First-principles data

With r²SCAN+SOC, we obtain for Sr2Bi2O2Se3 [C2/m] (remark: The undoped crystal's own electrons and holes change the coefficient by 10 μV/K or more up to 10¹⁸ per cm³ at 900 K, and the second set's often at heavier doping and lower temperature too. Those values hang on the gap, and on giving electrons and holes the same relaxation time. r2SCAN usually makes a gap too narrow. HSE06 gives these bands a gap of 1.24 eV) a σ/τ in the direction of maximum conductivity at zero doping and T = 600 K of 0.00066 ×10¹⁸ per Ω m s, a σ/τ in the direction of maximum conductivity at zero doping and T = 900 K of 0.035 ×10¹⁸ per Ω m s, an undoped electrical conductivity over relaxation time along the second principal axis at 600 K of 0.00046 ×10¹⁸ per Ω m s, an undoped electrical conductivity over relaxation time along the second principal axis at 900 K of 0.023 ×10¹⁸ per Ω m s, a σ/τ (no doping, third principal direction, T = 600 K) of 6.9e-05 ×10¹⁸ per Ω m s and a σ/τ (no doping, third principal direction, T = 900 K) of 0.0036 ×10¹⁸ per Ω m s.

With HSE06+SOC, we obtain for carbon (C) [R-3m] an undoped electrical conductivity over relaxation time at room temperature of 18 ×10¹⁸ per Ω m s, an undoped electrical conductivity over relaxation time at 600 K of 26 ×10¹⁸ per Ω m s and an undoped electrical conductivity over relaxation time at 900 K of 34 ×10¹⁸ per Ω m s.

Calculations on LiBaP [P6_3/mmc] with r²SCAN+SOC yield an undoped electrical conductivity over relaxation time at 900 K of 0.0030 ×10¹⁸ per Ω m s.

Calculations on lapieite (CuNiSbS3) with r²SCAN+SOC (remark: The undoped crystal's own electrons and holes change the coefficient by 10 μV/K or more up to 10¹⁹ per cm³ at 600 K and up to 10²⁰ at 900 K, and the second set's often at heavier doping and lower temperature too. Those values hang on the gap, and on giving electrons and holes the same relaxation time. r2SCAN usually makes a gap too narrow) yield a relaxation-time-normalized electrical conductivity of the undoped crystal parallel to the c axis at room temperature of 0.00028 ×10¹⁸ per Ω m s, a relaxation-time-normalized electrical conductivity of the undoped crystal parallel to the c axis at 600 K of 0.11 ×10¹⁸ per Ω m s and a relaxation-time-normalized electrical conductivity of the undoped crystal parallel to the c axis at 900 K of 0.97 ×10¹⁸ per Ω m s.

Calculations on MgCd3Se4 [P-43m] with r²SCAN+SOC yield an undoped electrical conductivity over relaxation time at 900 K of 0.00058 ×10¹⁸ per Ω m s.

Calculations on TlScS2 [P6_3/mmc] with r²SCAN+SOC (remark: The undoped crystal's own electrons and holes change the coefficient by 10 μV/K or more up to 10¹⁸ per cm³ at 900 K, and the second set's often at heavier doping and lower temperature too. Those values hang on the gap, and on giving electrons and holes the same relaxation time. r2SCAN usually makes a gap too narrow. HSE06 gives these bands a gap of 1.27 eV) yield an undoped electrical conductivity over relaxation time at 600 K of 0.00060 ×10¹⁸ per Ω m s and an undoped electrical conductivity over relaxation time at 900 K of 0.026 ×10¹⁸ per Ω m s.

With HSE06+SOC, we obtain for dibismuth tritelluride (Bi2Te3) [Fmm2] an undoped electrical conductivity over relaxation time at room temperature of 0.10 ×10¹⁸ per Ω m s, an undoped electrical conductivity over relaxation time at 600 K of 1.4 ×10¹⁸ per Ω m s and an undoped electrical conductivity over relaxation time at 900 K of 4.0 ×10¹⁸ per Ω m s.

Calculations on α-SnO [P4/nmm] with HSE06+SOC yield an intrinsic electrical conductivity in the a direction divided by the relaxation time at room temperature of 0.018 ×10¹⁸ per Ω m s, an intrinsic electrical conductivity in the a direction divided by the relaxation time at 600 K of 0.59 ×10¹⁸ per Ω m s, an intrinsic electrical conductivity in the a direction divided by the relaxation time at 900 K of 2.3 ×10¹⁸ per Ω m s, a relaxation-time-normalized electrical conductivity of the undoped crystal parallel to the c axis at room temperature of 0.015 ×10¹⁸ per Ω m s, a relaxation-time-normalized electrical conductivity of the undoped crystal parallel to the c axis at 600 K of 0.46 ×10¹⁸ per Ω m s and a relaxation-time-normalized electrical conductivity of the undoped crystal parallel to the c axis at 900 K of 1.8 ×10¹⁸ per Ω m s.

Calculations on Cu2HgO4 [I4_1/a] with HSE06+SOC yield an intrinsic electrical conductivity in the a direction divided by the relaxation time at 900 K of 0.00092 ×10¹⁸ per Ω m s and a relaxation-time-normalized electrical conductivity of the undoped crystal parallel to the c axis at 900 K of 0.00044 ×10¹⁸ per Ω m s.

Calculations on orthorhombic Ru2Ge3 with r²SCAN+SOC (remark: The undoped crystal's own electrons and holes change the coefficient by 10 μV/K or more up to 10¹⁸ per cm³ at 600 K and up to 10¹⁹ at 900 K, and the second set's often at heavier doping and lower temperature too. Those values hang on the gap, and on giving electrons and holes the same relaxation time. In the DFT code and without spin-orbit coupling, HSE06 gives these bands a gap of 0.87 eV) yield a relaxation-time-normalized electrical conductivity of the undoped crystal parallel to the c axis at room temperature of 7.2e-05 ×10¹⁸ per Ω m s, a relaxation-time-normalized electrical conductivity of the undoped crystal parallel to the c axis at 600 K of 0.031 ×10¹⁸ per Ω m s and a relaxation-time-normalized electrical conductivity of the undoped crystal parallel to the c axis at 900 K of 0.28 ×10¹⁸ per Ω m s.

Calculations on Hg3Te2S [Cmc21] with r²SCAN+SOC (remark: The undoped crystal's own electrons and holes change the coefficient by 10 μV/K or more up to 10¹⁹ per cm³ at 300 K, up to 10²⁰ at 600 K and up to 10²⁰ at 900 K, and the second set's often at heavier doping and lower temperature too. Those values, of which some even have their sign reversed, hang on the gap, and on giving electrons and holes the same relaxation time. r2SCAN usually makes a gap too narrow) yield an undoped electrical conductivity over relaxation time at room temperature of 0.64 ×10¹⁸ per Ω m s, an undoped electrical conductivity over relaxation time at 600 K of 1.8 ×10¹⁸ per Ω m s and an undoped electrical conductivity over relaxation time at 900 K of 3.2 ×10¹⁸ per Ω m s.

Calculations on La2PdS3 [C2/c] with HSE06+SOC yield an undoped electrical conductivity over relaxation time at 900 K of 0.00023 ×10¹⁸ per Ω m s.

Calculations on AgCd2InSe4 [I-42m] with HSE06+SOC yield an intrinsic electrical conductivity in the a direction divided by the relaxation time at 600 K of 5.6e-05 ×10¹⁸ per Ω m s, an intrinsic electrical conductivity in the a direction divided by the relaxation time at 900 K of 0.0044 ×10¹⁸ per Ω m s, a relaxation-time-normalized electrical conductivity of the undoped crystal parallel to the c axis at 600 K of 5.9e-05 ×10¹⁸ per Ω m s and a relaxation-time-normalized electrical conductivity of the undoped crystal parallel to the c axis at 900 K of 0.0045 ×10¹⁸ per Ω m s.

With r²SCAN+SOC, we obtain for Sr2Sb2O2Se3 [C2/m] (remark: The undoped crystal's own electrons and holes change the coefficient by 10 μV/K or more up to 10¹⁸ per cm³ at 900 K, and the second set's often at heavier doping and lower temperature too. Those values hang on the gap, and on giving electrons and holes the same relaxation time. r2SCAN usually makes a gap too narrow. HSE06 gives these bands a gap of 1.12 eV) a σ/τ in the direction of maximum conductivity at zero doping and T = 600 K of 0.0018 ×10¹⁸ per Ω m s, a σ/τ in the direction of maximum conductivity at zero doping and T = 900 K of 0.063 ×10¹⁸ per Ω m s, an undoped electrical conductivity over relaxation time along the second principal axis at 600 K of 0.0017 ×10¹⁸ per Ω m s, an undoped electrical conductivity over relaxation time along the second principal axis at 900 K of 0.058 ×10¹⁸ per Ω m s, a σ/τ (no doping, third principal direction, T = 600 K) of 0.00016 ×10¹⁸ per Ω m s and a σ/τ (no doping, third principal direction, T = 900 K) of 0.0057 ×10¹⁸ per Ω m s.

With r²SCAN+SOC, we obtain for AgZn2InS4 [I-42m] an undoped electrical conductivity over relaxation time at 900 K of 0.00069 ×10¹⁸ per Ω m s.

Calculations on SrErCuS3 [Cmcm] with r²SCAN+SOC yield an undoped electrical conductivity over relaxation time at 900 K of 0.00043 ×10¹⁸ per Ω m s.